Calculated properties

r2SCAN+rVV10 and r2SCAN gives AsOF (P2_1, monoclinic) a maximum thickness-shear-mode (TSM) coupling coefficient k² of 10.9 %, a maximum e31,f of a clamped film of 0.23 C/m² and an energy harvesting figure of merit in the optimum orientation of 0.81 GPa.

r2SCAN meta-GGA gives Sr7CaPd2O12 (R32) a maximum thickness-shear-mode (TSM) coupling coefficient k² of 0.0 %, a maximum e31,f of a clamped film of 0.03 C/m² and an energy harvesting figure of merit in the optimum orientation of 0.01 GPa.

r2SCAN+U and HSE06 gives AlVSbO6 (P42nm) a maximum thickness-shear-mode (TSM) coupling coefficient k² of 0.1 %, a maximum e31,f of a clamped film of 0.29 C/m² and an energy harvesting figure of merit in the optimum orientation of 0.46 GPa.

PBEsol+U predicts that V3O4F2 (Pmn21) has a maximum thickness-shear-mode (TSM) coupling coefficient k² of 0.4 %, a maximum e31,f of a clamped film of 0.35 C/m² and an energy harvesting figure of merit in the optimum orientation of 0.5 GPa.

r2SCAN meta-GGA gives Rb2LiAsO4 (Cmc21) a maximum thickness-shear-mode (TSM) coupling coefficient k² of 0.6 %, a maximum e31,f of a clamped film of 0.10 C/m² and an energy harvesting figure of merit in the optimum orientation of 0.16 GPa.

r2SCAN meta-GGA predicts that Sr4Al6O12Se (I-43m, cubic) has a maximum thickness-shear-mode (TSM) coupling coefficient k² of 7.3 %, a maximum e31,f of a clamped film of 0.55 C/m² and an energy harvesting figure of merit in the optimum orientation of 3.7 GPa.

r2SCAN meta-GGA gives Ba3Zn5In2O11 (barium zinc indium oxide) (F-43m, cubic) a maximum thickness-shear-mode (TSM) coupling coefficient k² of 2.0 %, a maximum e31,f of a clamped film of 0.41 C/m² and an energy harvesting figure of merit in the optimum orientation of 1.3 GPa.

r2SCAN+U and HSE06 predicts that Al2VO(BO3)2 (R32, rhombohedral) has a maximum thickness-shear-mode (TSM) coupling coefficient k² of 0.9 %, a maximum e31,f of a clamped film of 0.24 C/m² and an energy harvesting figure of merit in the optimum orientation of 1.2 GPa.

r2SCAN meta-GGA gives Zr2NiRuSb2 (zirconium nickel ruthenium antimonide) (I-42d, tetragonal) a maximum thickness-shear-mode (TSM) coupling coefficient k² of 0.9 %, a maximum e31,f of a clamped film of 0.46 C/m² and an energy harvesting figure of merit in the optimum orientation of 0.92 GPa.